Calculated properties

We ran r2SCAN with HSE06 band edges on Nb on Mo's site in LiInMo3O8 (P3m1) and found that its emission width at 300 K (hole capture at charge -1) is 0.47 eV.
We ran HSE06 on a Li substitutional on Be in alpha-beryllium oxide (remark: further charges may be stable) and found that its emission width at 300 K (electron capture at charge 0) is 0.89 eV.
We ran r2SCAN+rVV10 with HSE06 band edges on a Se vacancy in orthorhombic germanium selenide and found that its emission width at 300 K (electron capture at charge +2) is 0.33 eV.
When O vacancy in V2O5 (C2/m) (site 4i at 0.15 0 0.48) is calculated with r2SCAN+rVV10 with HSE06 band edges (remark: further charges may be stable), the emission width at 300 K (hole capture at charge +1) is 0.59 eV.